Simulation summary

DFT (r2SCAN) run on Ag2SiF6 [C2/m] finished: incompressibility = 26 GPa
hybrid DFT (HSE06) run on orthorhombic YF3 [Pnma], native yttrium interstitial finished: zero-phonon energy for hole capture at a centre of charge +2 = 7.01 eV, E_rel (h⁺ capture at q = +2) = 1.87 eV, average phonon energy for hole capture in charge state +2 = 42 meV, HR factor S, lower limit (h⁺ capture, charge state +2) = 44.2, classical barrier ΔEb for non-radiative hole capture in the +2 charge state = 3.53 eV, emission peak energy for radiative hole capture in charge state +2 = 5.14 eV
r2SCAN+rVV10 shifted to the HSE06 gap run on Rb2Li2ThS4 [C2/m] finished: direct absorption edge (α = 1 μm⁻¹) = 3.82 eV, computed optical absorption onset relative to Eg = 0.39 eV, direct absorption edge (α = 10 μm⁻¹) = 4.20 eV, direct absorption coefficient at 589 nm = 0.00 per μm, theoretical maximum power conversion efficiency of a 0.5 μm thick solar cell from direct absorption = 0.4 %
DFT (r2SCAN) run on Ba3SrPd4Te4 [C2], (010) in-plane biaxial strain of +1.5% finished: volume per atom = 29.6 Å^3/atom
DFT (r2SCAN) run on ZnVAsO6 [P-31c] finished: incompressibility = 161 GPa
r2SCAN+rVV10 run on NaBaInTe3 [P21/m] finished: convex hull distance ΔE_hull = 42 meV atom⁻¹, cohesive energy = 3.41 eV per atom, density ρ = 4.98 g/cm^3, formation energy with SOC = -1.150 eV per atom
r2SCAN with HSE06 band edges run on Pb5Zr4TiO15 [Cm], bismuth substitutional on lead, Wyckoff site 2a, (x, y, z) = (-0.0, 0, 0.41), atomic chemical potentials minimizing the defect formation energy finished: formation energy (charge +1, Fermi level at VBM) = -2.15 eV, formation energy (charge -1, Fermi level at VBM) = 4.99 eV, formation energy (charge -2, Fermi level at VBM) = 8.60 eV, formation energy (charge -3, Fermi level at VBM) = 11.73 eV
DFT (r2SCAN) run on SrMg3Rh [P21/m] finished: real part of the relative permittivity at 633 nm = -9.6, dielectric loss factor ε″ at 633 nm wavelength = 10
DFT (r2SCAN) run on BaNiRhSn2 [I-4m2] finished: DOS at the Fermi level = 0.70 per eV per atom
hybrid DFT (HSE06) run on Ba4BiZr2SbO12 [R3] finished: computed VBM–CBM gap = 4.18 eV
DFT (r2SCAN) run on Rh3Ir4Pt2 [C2/m] finished: mean Bader basin volume V_Bader of Rh = 13.1 Å^3, mean Bader basin volume V_Bader of Ir = 14.6 Å^3, mean Bader basin volume V_Bader of Pt = 15.4 Å^3
DFT (r2SCAN) run on MnCoPt2 [P4/mmm] finished: L* value = 83, a* = -1, CIELAB yellow-blue coordinate b* = -1, CIELAB chroma = 2